Calculated properties

orthorhombic YKP2Se6 [No. 19] by r2SCAN+rVV10 → field gradient Vzz (K) -1.04 ×10²¹ V/m², field gradient's asymmetry (K) 0.21, quadrupole coupling size (K) 1.52 MHz, highest NQR line (K) 0.765 MHz, field gradient Vzz (Y) 2.33 ×10²¹ V/m², field gradient's asymmetry (Y) 0.56
melt-quenched amorphous Si0.55Al0.36Zr0.09O1.82 by r2SCAN+rVV10 (remark: a learned potential made the glass; this method failed its lab check; its conductivities tend to be low) → Allen-Feldman thermal conductivity at 300 K 0.872 W/(m K), thermal diffusivity at 300 K 0.464 mm²/s
triclinic Sb6O5F8 [No. 1] by r2SCAN and r2SCAN+rVV10 (remark: signs depend on the cell's orientation) → Pockels coefficient (r22) 0.17 pm/V, Pockels coefficient (r32) -0.16 pm/V, Pockels coefficient (r41) 0.12 pm/V, Pockels coefficient (r12) -0.10 pm/V, Pockels coefficient (r43) -0.10 pm/V, Pockels coefficient (r52) -0.09 pm/V
P4/mbm Hf3Ge2(110)/Fm-3m CaF2(111) by r2SCAN+rVV10 → shortest distance across 2.14 Å, interface dipole 2.05 eV
monoclinic ErNaO2 [No. 15], Er vacancy (V_{Er}), crystallographic site 4e, x/a = 0, y/b = 0.31, z/c = 0.25 by r2SCAN with HSE06 band edges (remark: further charges may be stable) → emission width at 300 K (electron capture at charge -2) 0.67 eV
orthorhombic PuCuKS3 [No. 63] by r²SCAN → net magnetic moment 0.67 μB per atom
orthorhombic Sr3SiO [No. 62] by r2SCAN+rVV10 → field gradient Vzz (Si) 1.00 ×10²¹ V/m², field gradient's asymmetry (Si) 0.99, field gradient Vzz (O) 0.156 ×10²¹ V/m², field gradient's asymmetry (O) 0.44, quadrupole coupling size (O) 0.096 MHz, highest NQR line (O) 0.028 MHz
triclinic V4MnCoO12 [No. 1], 300 K by r2SCAN+U → frequency below which heat is carried in 100 nm grains (50%) 82 cm-1, frequency below which heat is carried in 100 nm grains (90%) 695 cm-1
R-3 SbI3(01-12)/R3m MoS2(0001) by r2SCAN+rVV10 → work of separation 0.19 J/m², shortest distance across 3.41 Å, interface dipole -0.02 eV
orthorhombic PtIrHf2 [No. 63] by r²SCAN → states at Fermi level with spin-orbit coupling 0.47 per eV per atom, cohesive energy with spin-orbit coupling 6.96 eV/atom
V2W2Mo5 [P-1] by r²SCAN → colour CIELAB (L*) 80, colour CIELAB (a*) 1, colour CIELAB (b*) 1, colour CIELAB (C*) 1
Zn2Sn2AsP3 [C2] by r²SCAN → energy above hull 3 meV/atom, cohesive energy 3.08 eV/atom, density 4.79 g/cm³, formation energy with spin-orbit coupling -0.267 eV/atom